Calculated properties

With dielectric-dependent PBE0, we obtain for the TixSi1−xO2 (x = 0.6)–InGaAs2 interface (remark: a learned potential made the glass; this method failed its lab check) a calculated Eg of the dielectric of 6.119 eV.
With dielectric-dependent PBE0, we obtain for amorphous Ti0.7Nd0.3O1.85 on GaN (remark: a learned potential made the glass; 4f levels left out) a calculated Eg of the dielectric of 4.962 eV.